Calculations on cubic gallium(III) oxide (Ga2O3) (Ia-3, #206) (at 4.5 GPa) with DFT-PBEsol yield a min. optical phonon freq. at Γ (imag. as negative) of 142.3 cm-1, a mean high-frequency relative permittivity of 4.259, a mean long-wavelength refractive index of 2.064 and a signed birefringence (nε − nω) of 0.000. When Ga2O3 (C2/m) at ambient pressure is measured, the refractive index is 1.93. When Ga2O3 (β, C2/m) at ambient pressure is measured, the electronic permittivity is 3.57.

Calculations on BaTaNbO6 (Cm) (+1.5% uniaxial strain along [001], other dimensions held) with DFT-r2SCAN yield a min. optical phonon freq. at Γ (imag. as negative) of 82.08 cm-1, a mean high-frequency relative permittivity of 3.745 and a mean long-wavelength refractive index of 1.935.

Calculations on Sc2MoAl2Ga (C2/m) (+1.8% shear strain between [010] and [100]) with DFT-HSE06 yield a min. optical phonon freq. at Γ (imag. as negative) of 129.6 cm-1.

With PET-MAD-S 1.6+D3(BJ) (machine-learned potential), we obtain for tetragonal YGe2NbO8 (I-4, #82) a min. optical phonon freq. at Γ (imag. as negative) of 147.6 cm-1, an average κL at 300 K of 6.600 W/m·K, a phonon thermal conductivity perpendicular to the c-axis at 300 K of 7.808 W/m·K, a κL along the c axis at 300 K of 4.184 W/m·K and an isotropic average of the lattice thermal conductivity tensor at 300 K in the absence of isotopic disorder of 6.642 W/m·K.

Calculations on orthorhombic intermetallic CaLaNiCu (Amm2, #38) (uniaxial [001] strain of -4.5%) with DFT-PBEsol yield a min. optical phonon freq. at Γ (imag. as negative) of 82.83 cm-1.

Calculations on orthorhombic antimony triselenide (-1% (010) biaxial strain) with HSE06+D3 yield a min. optical phonon freq. at Γ (imag. as negative) of 16.38 cm-1.

Calculations on Rb2Li2SeTe (P4mm) with DFT-PBEsol yield a min. optical phonon freq. at Γ (imag. as negative) of 61.85 cm-1, an average κL at 300 K of 1.413 W/m·K, a phonon thermal conductivity perpendicular to the c-axis at 300 K of 1.717 W/m·K, a κL along the c axis at 300 K of 0.807 W/m·K and an isotropic average of the lattice thermal conductivity tensor at 300 K in the absence of isotopic disorder of 1.431 W/m·K.

With DFT-r2SCAN, we obtain for monoclinic sodium aluminum selenide NaAlSe2 (C2/c, #15) (+1.6% (001) biaxial strain) a min. optical phonon freq. at Γ (imag. as negative) of 59.18 cm-1.

With r²SCAN+D3(BJ), we obtain for In3GaTe2Se2 (R3m) (+2.25% shear strain between [1-100] and [11-20]) a min. optical phonon freq. at Γ (imag. as negative) of 17.11 cm-1.

Calculations on trigonal Hf4ZrS9Te (P3m1, #156) with r²SCAN+D3(BJ) yield a min. optical phonon freq. at Γ (imag. as negative) of 12.66 cm-1.

With HSE06+D3, we obtain for ScSeF (C2/m) (+0.75% biaxial strain in the (001) plane) a min. optical phonon freq. at Γ (imag. as negative) of 87.45 cm-1.

With DFT-PBEsol, we obtain for cubic intermetallic CdRhNiHg (F-43m, #216) (keeping the CdRhNiIn lattice) a min. optical phonon freq. at Γ (imag. as negative) of 136.7 cm-1.

Calculations on tetragonal Rb2TeO2F4 (I4/m, #87) (uniaxial strain ∥ [001]: -2.4%, transverse dimensions constant) with DFT-r2SCAN yield a min. optical phonon freq. at Γ (imag. as negative) of 47.10 cm-1, a mean high-frequency relative permittivity of 2.143, a mean long-wavelength refractive index of 1.464 and a signed birefringence (nε − nω) of 0.043.

With HISS, we obtain for TaNbP2O10 (Amm2) a min. optical phonon freq. at Γ (imag. as negative) of 56.74 cm-1.

With PET-OMat-S (machine-learned potential), we obtain for rhombohedral cesium mercury antimonide CsHgSb (R3m, #160) a min. optical phonon freq. at Γ (imag. as negative) of 35.53 cm-1.

Calculations on tetragonal intermetallic TaW6Al (P4/mmm, #123) with MACE-MPA-0 (machine-learned potential) yield a min. optical phonon freq. at Γ (imag. as negative) of 106.1 cm-1.

With DFT-HSE06, we obtain for cubic intermetallic RuAgZnSn (F-43m, #216) (keeping the RuRhZnSn lattice) (remark: doubtful: differences from other cells or methods may come from unequal k-meshes, smearings or other settings) a min. optical phonon freq. at Γ (imag. as negative) of 146.5 cm-1.

Calculations on SrZnOTe (P63mc) (-1.5% biaxial strain in the (10-10) plane) with DFT-r2SCAN yield a min. optical phonon freq. at Γ (imag. as negative) of 45.31 cm-1, a mean high-frequency relative permittivity of 5.491 and a mean long-wavelength refractive index of 2.343.

With DFT-PBEsol, we obtain for hexagonal niobium cobalt germanide NbCoGe (P63mc, #186) a min. optical phonon freq. at Γ (imag. as negative) of 138.5 cm-1.

Calculations on hexagonal strontium telluride (SrTe) (P63/mmc, #194) (at 1.5 GPa) with PET-MAD-S 1.6 (machine-learned potential) yield a min. optical phonon freq. at Γ (imag. as negative) of 86.20 cm-1.

Calculations on rhombohedral CaLaPTe (R3m, #160) with DFT (LDA) yield a min. optical phonon freq. at Γ (imag. as negative) of 98.94 cm-1.

With DFT-PBEsol, we obtain for tetragonal magnesium zinc oxide Mg2Zn3O5 (I4/mmm, #139) (+2% (001) biaxial strain) a min. optical phonon freq. at Γ (imag. as negative) of 97.20 cm-1, an average κL at 300 K of 8.703 W/m·K, a phonon thermal conductivity perpendicular to the c-axis at 300 K of 8.934 W/m·K and an isotropic average of the lattice thermal conductivity tensor at 300 K in the absence of isotopic disorder of 8.777 W/m·K.

Calculations on hexagonal lanthanum copper arsenide LaCuAs (P63/mmc, #194) (keeping the LaAgAs lattice) with DFT-r2SCAN yield a min. optical phonon freq. at Γ (imag. as negative) of 78.68 cm-1.

With DFT-PBEsol, we obtain for monoclinic sodium chromium titanium sulfide NaCrTiS4 (Cm, #8) (at 5 GPa) a min. optical phonon freq. at Γ (imag. as negative) of 98.56 cm-1.